First-principles data

CaAgAl4Ge2 (space group R-3m)
functional: r²SCAN
V/N: 20.4 Å³ per atom

Ba2BiZnO5 (space group Cmc2_1)
functional: r²SCAN
average QTAIM charge of Ba: 1.56 e
average QTAIM charge of Bi: 2.08 e
average QTAIM charge of Zn: 1.23 e
average QTAIM charge of O: -1.28 e

Co2Pd2Ni3 (space group Cm)
functional: PBEsol+DMFT
largest lasting magnetic moment of any d shell in the paramagnetic regime: 1.666 Bohr magnetons
largest instantaneous d-shell magnetic moment: 1.898 Bohr magnetons

Nb2VCo9 (space group P4/mmm)
functional: r²SCAN
formation energy from the elements: -0.02 eV atom⁻¹

Mo3TaC2N2 (space group R-3m)
functional: GGA-PBEsol
V/N: 10.3 Å³ per atom

Fe2Sc2O7 (space group Fd-3m)
functional: r²SCAN+U
plasma energy: 2.25 eV
vF,rms: 3.62 ×10⁵ m/s
resistivity–mean free path product (ρλ): 37.0 ×10⁻¹⁶ Ω m²
spin polarisation of the current: 100 %

Cs3VO(CO3)(O2)2 (space group Cm)
functional: r²SCAN
phonon cutoff frequency: 1607 cm^-1
highest zone-center longitudinal optical phonon frequency: 1607 cm^-1
average phonon frequency: 392 cm^-1
Debye temperature θD from the average phonon frequency: 751 K
maximum phonon gap: 287 cm^-1
phonon zero-point energy EZP: 72.8 meV atom⁻¹

Sr2VS4 (space group Pnn2)
functional: r²SCAN+rVV10
hole effective mass along c: 5.9 m_e
a-axis hole effective mass: 7.3 m_e
hole mass along the b-axis: 15 m_e

Mg2Si (space group Fm-3m), under 1.5 GPa
functional: HSE12s
calculated lowest direct bandgap: 2.682 eV
measured: Mg2Si (fluorite, Fm-3m) at ambient pressure: smallest direct gap = 2.1 eV (Γ15 to Γ1 transition, from optical spectra)

cubic Sr2ZnMoO6
functional: r²SCAN
remark: has imaginary modes; without LO-TO splitting
highest phonon wavenumber at q = 0 (without LO–TO splitting): 841 cm^-1

Hf2NbGe (space group P4/mmm), (110) surface, 7.4 Å film
functional: vdW-DF3-opt2
average DOS within approximately ±0.2 eV of the Fermi level: 0.960 states/eV per atom

P-6m2 LiPd(10-11) on Fd-3m La2Hf2O7(110)
functional: r²SCAN+rVV10
remark: this method failed a lab check: work of separation
work of separation per unit area: 0.91 J m⁻²

In2Ti6N7 (space group R-3m)
functional: r²SCAN
V/N: 11.5 Å³ per atom

AlSiTe (space group R-3m)
functional: HSE
calculated bandgap: 1.49 eV

K2Be(C2O4)2 (space group Pnma)
functional: r²SCAN
effective electron mass in the c direction: 15 m_e
electron mass parallel to the a-axis: 19 m_e
electron effective mass along b: 25 m_e

VMoB2 (space group Amm2)
functional: r²SCAN
V 3d contribution to N(EF) in states per eV per V atom: 0.99
Mo 4d contribution to N(EF) in states per eV per Mo atom: 0.58
B 2p contribution to N(EF) in states per eV per B atom: 0.075

AgPdBrF2 (space group Cmcm)
functional: HSE
calculated bandgap: 0.00 eV

zincblende BeS (space group F-43m), (110) plane strained biaxially by +1%
functional: PET-MAD-S 1.6 (machine-learned potential)
remark: without LO-TO splitting
highest phonon wavenumber at q = 0 (without LO–TO splitting): 563 cm^-1

NiCu2Pt (space group P4/mmm)
functional: LDA
softest optical mode frequency at q = 0 (negative if unstable): 143.5 cm^-1

InSe3 (space group P1)
functional: r²SCAN
magnetic moment per atom: 0.00 μB per atom

ScV2 (space group P6/mmm), (0001) plane strained biaxially by +2%
functional: r²SCAN
average DOS within approximately ±0.2 eV of the Fermi level: 0.800 states/eV per atom
Fermi velocity averaged over the Fermi surface: 3.220 10⁵ m/s
mean in-plane normal stress in the tension-positive convention: 4.842 GPa

MgTl2MnF6 (space group Fm-3m), substitutional S impurity at the F site, 1-in-18 replacement
functional: PBEsol+DMFT
largest lasting magnetic moment of any d shell in the paramagnetic regime: 4.913 Bohr magnetons
largest instantaneous d-shell magnetic moment: 4.922 Bohr magnetons

a-HfO2/Sr3Sb interface
functional: r²SCAN with HSE06 band edges
remark: a learned potential made the glass; doubtful
p-SBH: 4.707 eV

Ba2GaSbS5(1 0 0) (space group Pnma), S termination above Sb
functional: r²SCAN+rVV10
energy of occupied surface states above the valence band maximum: 0.16 eV
isotropic surface stress f (tensile positive): 0.3 N/m

Ba2Zn2Ga2Cr7Sn2O22 (space group P-3m1), 600 K
functional: r²SCAN+U
frequency below which phonons contribute 50% of κL in 100 nm grains: 75 cm^-1
frequency below which phonons contribute 90% of κL in 100 nm grains: 322 cm^-1

Hf2ZrTiSe8 (space group C2/m)
functional: rVV10
V/N: 25.1 Å³ per atom

NbCoRuRh (space group Pmmm)
functional: r²SCAN
remark: metallic, and in good metals electrons carry most of the heat
bulk-to-shear modulus ratio: 2.06
longitudinal acoustic velocity: 6.09 km s⁻¹
vt: 3.31 km s⁻¹
vm: 3.69 km s⁻¹
Debye temperature: 457 K
lower limit of lattice thermal conductivity: 1.2 W/(m K)

In2Bi (space group P6_3/mmc)
functional: r²SCAN+SOC
V/N: 29.3 Å³ per atom

La3MgIn2 (space group P-3m1)
functional: r²SCAN
calculated bandgap: 0.00 eV

CuHg2AlSe4 (space group I-4)
functional: r²SCAN+rVV10
modulus of rigidity (G): 20 GPa
elastic modulus (E): 54 GPa

Pt2Au(1 0 0) (space group I4/mmm), film 4.2 angstroms in thickness
functional: GGA-PBEsol
γ_surf: 2.00 J m⁻²

ZnIn2Ga (space group R3m)
functional: r²SCAN
modulus of rigidity (G): 9.7 GPa
elastic modulus (E): 27.1 GPa
Poisson's ratio ν: 0.40
volumetric mass density: 6.70 g/cm³
modulus of hydrostatic compression: 42.5 GPa
universal anisotropy factor AU: 0.21